Calculated properties

α-MoO3, Li_{i} by HSE (remark: further charges may be stable) -> transition level above valence band (+1/0) 3.18 eV, transition level below conduction band (+1/0) 0.36 eV
TiAs2O7 in C2/c, As_{i} by HSE -> transition level above valence band (+5/+3) 1.45 eV, transition level below conduction band (+5/+3) 3.13 eV, transition level above valence band (+3/+1) 3.02 eV, transition level below conduction band (+3/+1) 1.56 eV
Sc2(CN2)3 in R-3c, H_{i} by HSE -> transition level above valence band (+1/-1) 2.94 eV, transition level below conduction band (+1/-1) 1.73 eV
Li3SbO4 in P2/c, W on Sb's site by HSE -> transition level above valence band (+1/0) 3.78 eV, transition level below conduction band (+1/0) 1.36 eV, transition level above valence band (0/-1) 4.78 eV, transition level below conduction band (0/-1) 0.36 eV
Sr2Sb2O2Se3 in C2/m, Te_{Sb} by r2SCAN with HSE06 band edges (remark: further charges may be stable; By its imaginary polar vibration the perfect crystal would distort at 0 K, and these numbers are for the undistorted form) -> transition level above valence band (+1/-1) 0.46 eV, transition level below conduction band (+1/-1) 0.70 eV
Li(NH3)BH4 in Pnma, Vac_{N} by DD-RSH-CAM -> transition level above valence band (+1/-1) 6.21 eV, transition level below conduction band (+1/-1) 3.94 eV
Cu2CdSiTeSe3 in Cm, P_{Si} by r2SCAN with HSE06 band edges -> transition level above valence band (+1/0) 0.92 eV, transition level below conduction band (+1/0) 0.45 eV, transition level above valence band (0/-1) 1.29 eV, transition level below conduction band (0/-1) 0.08 eV
ZnO in P6_3mc, O_{i} by HSE -> transition level above valence band (+1/0) 0.33 eV, transition level below conduction band (+1/0) 2.11 eV
B3 BeTe, Li_{i} by HSE -> transition level above valence band (+1/0) 2.62 eV, transition level below conduction band (+1/0) 0.08 eV
ordered Ga0.25Al0.75P in P-43m, Vac_{Al} by r2SCAN with HSE06 band edges (remark: further charges may be stable) -> transition level above valence band (+3/+1) 0.76 eV, transition level below conduction band (+3/+1) 1.56 eV, transition level above valence band (+1/-1) 1.06 eV, transition level below conduction band (+1/-1) 1.25 eV, transition level above valence band (-2/-3) 1.75 eV, transition level below conduction band (-2/-3) 0.56 eV
HgInAsSe in R3m, Sn on In's site by HSE -> transition level above valence band (+1/0) 0.20 eV, transition level below conduction band (+1/0) 0.00 eV
YCuTeS in P2_1/c, H_{i} by HSE (remark: further charges may be stable) -> transition level above valence band (+1/-1) 0.51 eV, transition level below conduction band (+1/-1) 0.62 eV
BaZn(CO3)F2 in P6_3/m, Vac_{F} by DD-RSH-CAM (remark: further charges may be stable) -> transition level above valence band (+1/0) 7.15 eV, transition level below conduction band (+1/0) 2.73 eV, transition level above valence band (0/-1) 7.25 eV, transition level below conduction band (0/-1) 2.62 eV
melilite-type Ba2MgSi2O7, Mg_{Ba} by r2SCAN with HSE06 band edges -> transition level above valence band (+1/0) 1.30 eV, transition level below conduction band (+1/0) 4.97 eV, transition level above valence band (0/-1) 6.04 eV
wurtzite BP, P_{i} by r2SCAN with HSE06 band edges -> transition level above valence band (+1/0) 0.75 eV, transition level below conduction band (+1/0) 0.96 eV, transition level above valence band (0/-1) 0.85 eV, transition level below conduction band (0/-1) 0.86 eV
sillenite-type Bi12SiO20, O_{i} by DD-RSH-CAM -> transition level above valence band (+2/0) 1.24 eV, transition level below conduction band (+2/0) 3.03 eV, transition level above valence band (0/-1) 2.01 eV, transition level below conduction band (0/-1) 2.26 eV, transition level above valence band (-1/-2) 2.28 eV, transition level below conduction band (-1/-2) 1.99 eV
Ag2Al2SeS3 in C2, vanadium-on-Al substitution by HSE -> transition level above valence band (+1/0) 0.38 eV, transition level below conduction band (+1/0) 2.53 eV, transition level above valence band (0/-1) 2.37 eV, transition level below conduction band (0/-1) 0.55 eV
NaErS2 in R-3m, Fe on Er's site by r2SCAN with HSE06 band edges (remark: 4f levels left out) -> transition level above valence band (+2/+1) 0.13 eV, transition level below conduction band (+2/+1) 3.13 eV, transition level above valence band (+1/0) 0.39 eV, transition level below conduction band (+1/0) 2.87 eV, transition level above valence band (0/-1) 1.76 eV, transition level below conduction band (0/-1) 1.49 eV
BeCN2 in I-42d, Fe_{Be} by HSE -> transition level above valence band (-2/-3) 5.36 eV, transition level below conduction band (-2/-3) 0.44 eV
diopside (CaMgSi2O6) in C2/c, P on Si's site by r2SCAN with HSE06 band edges (remark: further charges may be stable) -> transition level above valence band (+1/-1) 5.01 eV, transition level below conduction band (+1/-1) 2.00 eV
Al2S3 in I41/amd, S on Al's site, site 16h at 0 0.02 0.67 by r2SCAN with HSE06 band edges -> transition level above valence band (+1/0) 0.98 eV, transition level below conduction band (+1/0) 1.61 eV, transition level above valence band (0/-1) 1.40 eV, transition level below conduction band (0/-1) 1.19 eV
Nb3SBr7 in P3m1, Br vacancy, site 3d at 0.5 0.5 0.23 by DD-RSH-CAM -> transition level above valence band (+1/0) 1.45 eV, transition level below conduction band (+1/0) 0.59 eV, transition level above valence band (0/-1) 1.53 eV, transition level below conduction band (0/-1) 0.50 eV
baddeleyite-type TaON, F_{O} by r2SCAN with HSE06 band edges (remark: further charges may be stable) -> transition level above valence band (+1/0) 3.10 eV, transition level below conduction band (+1/0) 0.02 eV
AgCd2AlO4 in I-42m, N_{O} by DD-RSH-CAM -> transition level above valence band (+1/0) 0.23 eV, transition level below conduction band (+1/0) 2.22 eV, transition level above valence band (0/-1) 2.28 eV, transition level below conduction band (0/-1) 0.17 eV